Computed values

formula  space group  method  result
CuHV2O6  R3  DFT-PBEsol  unit-cell volume (hexagonal axes, 30 atoms) 272.1 Å³; volume per atom 9.070 Å³
Ca2SF2  P-3m1  hybrid DFT (HSE06)  unit-cell volume (Z = 1) 87.13 Å³
RuO2 (ruthenium dioxide)  P4_2/mnm  SevenNet-0 (machine-learned potential)  unit-cell volume 64.80 Å³; number of atoms in the cell 6; volume per atom 10.80 Å³
GaGe8As  R3m  DFT (r2SCAN)  unit-cell volume (hexagonal axes) 686.4 Å³; number of formula units Z 3; volume per atom 22.88 Å³
Mg7Zn4SnO12  P3m1  r2SCANh  unit-cell volume 241.0 Å³; number of atoms in the cell 24; volume per atom 10.04 Å³
ZrTiS4  P21/m  PET-OMat-S (machine-learned potential)  unit-cell volume (12 atoms) 230.0 Å³
Li2V5F12  R-3  DFT-PBE  unit-cell volume (hexagonal axes) 678.9 Å³; number of formula units Z 3; volume per atom 11.91 Å³
Y3Zn4Al7  C2/m  DFT (r2SCAN)  unit-cell volume 513.8 Å³; number of atoms in the cell 28